La2O (space group P4/mmm) was studied in r²SCAN, where its root mean square atomic displacement (La, ∥ c, 298 K) equals 0.100 Å, its square root of the mean-square displacement (MSD) of La along an axis normal to c at 298 K equals 0.107 Å, its root mean square atomic displacement (O, ∥ c, 298 K) equals 0.104 Å and its square root of the mean-square displacement (MSD) of O along an axis normal to c at 298 K equals 0.105 Å.

Within r²SCAN, NaY3SiS7 (space group P63) is found to have a root mean square atomic displacement (Na, ∥ c, 298 K) of 0.094 Å, a square root of the mean-square displacement (MSD) of Na along an axis normal to c at 298 K of 0.093 Å, a root mean square atomic displacement (Y, ∥ c, 298 K) of 0.095 Å, a square root of the mean-square displacement (MSD) of Y along an axis normal to c at 298 K of 0.087 Å, a root mean square atomic displacement (Si, ∥ c, 298 K) of 0.072 Å and a square root of the mean-square displacement (MSD) of Si along an axis normal to c at 298 K of 0.084 Å.

ordered NiSe0.5S0.5 (space group Cmm2) was studied in r²SCAN, where its root-mean-square displacement of sulfur atoms along a at 298 K equals 0.105 Å, its √⟨u_b²⟩ of S at 298 K equals 0.108 Å and its root mean square atomic displacement (S, ∥ c, 298 K) equals 0.107 Å.

Within r²SCAN+rVV10, BaLaCuTe2Se (space group Cmcm) is found to have a root-mean-square displacement of barium atoms along a at 298 K of 0.097 Å, a √⟨u_b²⟩ of Ba at 298 K of 0.110 Å, a root mean square atomic displacement (Ba, ∥ c, 298 K) of 0.125 Å, a root-mean-square displacement of lanthanum atoms along a at 298 K of 0.089 Å, a √⟨u_b²⟩ of La at 298 K of 0.104 Å and a root mean square atomic displacement (La, ∥ c, 298 K) of 0.089 Å.

Within r²SCAN, BaY2MnS5 (space group I4/mcm) is found to have a root mean square atomic displacement (Ba, ∥ c, 298 K) of 0.116 Å, a square root of the mean-square displacement (MSD) of Ba along an axis normal to c at 298 K of 0.101 Å, a root mean square atomic displacement (Y, ∥ c, 298 K) of 0.094 Å, a square root of the mean-square displacement (MSD) of Y along an axis normal to c at 298 K of 0.093 Å, a root mean square atomic displacement (Mn, ∥ c, 298 K) of 0.078 Å and a square root of the mean-square displacement (MSD) of Mn along an axis normal to c at 298 K of 0.103 Å.

Within r²SCAN+rVV10, CsDyCdTe3 (space group Cmcm) is found to have a root-mean-square displacement of cadmium atoms along a at 298 K of 0.128 Å, a √⟨u_b²⟩ of Cd at 298 K of 0.153 Å, a root mean square atomic displacement (Cd, ∥ c, 298 K) of 0.117 Å, a root-mean-square displacement of tellurium atoms along a at 298 K of 0.114 Å, a √⟨u_b²⟩ of Te at 298 K of 0.125 Å and a root mean square atomic displacement (Te, ∥ c, 298 K) of 0.114 Å.

Within r²SCAN+rVV10, Sr3Si2As4 (space group C2/c) is found to have a root-mean-square displacement of arsenic atoms along a at 298 K of 0.096 Å, a √⟨u_b²⟩ of As at 298 K of 0.088 Å and a root mean square atomic displacement (As, ∥ c, 298 K) of 0.091 Å.

Cs2S3 (space group Cmc21) was studied in r²SCAN+rVV10, where its root-mean-square displacement of cesium atoms along a at 298 K equals 0.185 Å, its √⟨u_b²⟩ of Cs at 298 K equals 0.159 Å, its root mean square atomic displacement (Cs, ∥ c, 298 K) equals 0.179 Å, its root-mean-square displacement of sulfur atoms along a at 298 K equals 0.166 Å, its √⟨u_b²⟩ of S at 298 K equals 0.173 Å and its root mean square atomic displacement (S, ∥ c, 298 K) equals 0.180 Å.

Y2ScSbO7 (space group Imma) was studied in r²SCAN, where its root-mean-square displacement of yttrium atoms along a at 298 K equals 0.079 Å, its √⟨u_b²⟩ of Y at 298 K equals 0.076 Å, its root mean square atomic displacement (Y, ∥ c, 298 K) equals 0.079 Å, its root-mean-square displacement of scandium atoms along a at 298 K equals 0.064 Å, its √⟨u_b²⟩ of Sc at 298 K equals 0.061 Å and its root mean square atomic displacement (Sc, ∥ c, 298 K) equals 0.061 Å.

Within r²SCAN, hexagonal Y(OH)3 (space group P63/m) is found to have a root mean square atomic displacement (Y, ∥ c, 298 K) of 0.065 Å, a square root of the mean-square displacement (MSD) of Y along an axis normal to c at 298 K of 0.082 Å, a root mean square atomic displacement (O, ∥ c, 298 K) of 0.098 Å, a square root of the mean-square displacement (MSD) of O along an axis normal to c at 298 K of 0.094 Å, a root mean square atomic displacement (H, ∥ c, 298 K) of 0.233 Å and a square root of the mean-square displacement (MSD) of H along an axis normal to c at 298 K of 0.156 Å.

ScV(PO4)2 (space group C2/m) was studied in r²SCAN+U, where its root-mean-square displacement of phosphorus atoms along a at 298 K equals 0.060 Å, its √⟨u_b²⟩ of P at 298 K equals 0.060 Å, its root mean square atomic displacement (P, ∥ c, 298 K) equals 0.067 Å, its root-mean-square displacement of oxygen atoms along a at 298 K equals 0.080 Å, its √⟨u_b²⟩ of O at 298 K equals 0.081 Å and its root mean square atomic displacement (O, ∥ c, 298 K) equals 0.080 Å.

Within r²SCAN, YCu2 (space group Imma) is found to have a root-mean-square displacement of yttrium atoms along a at 298 K of 0.105 Å, a √⟨u_b²⟩ of Y at 298 K of 0.103 Å, a root mean square atomic displacement (Y, ∥ c, 298 K) of 0.100 Å, a root-mean-square displacement of copper atoms along a at 298 K of 0.096 Å, a √⟨u_b²⟩ of Cu at 298 K of 0.127 Å and a root mean square atomic displacement (Cu, ∥ c, 298 K) of 0.100 Å.